Computed values

r²SCAN+rVV10 run on karrooite (MgTi2O5) finished: crystallographic density D_x = 3.69 g/cc, decomposition energy ΔE_d (compound minus competing phases) = 8 meV/atom, crystal binding energy relative to isolated atoms = 6.55 eV per atom [measured: density = 3.58 g/cm³]
PBEsol run on BaSr2As2 (P-3m1) finished: volume = 35 Å3/atom
r2SCAN run on SrMg4In15 (P4/mmm) finished: optical absorption per unit volume of a small spherical particle in water between 400 and 700 nm = 5.1 μm²/μm³, optical absorption per unit volume of a small spherical particle in water between 700 and 1350 nm = 1.0 μm²/μm³
r2SCAN run on SrYPt2Zn2 (P-3m1) finished: 450 nm reflectance = 44 %, 550 nm reflectance = 59 %, 633 nm reflectance = 60 %, 650 nm reflectance = 59 %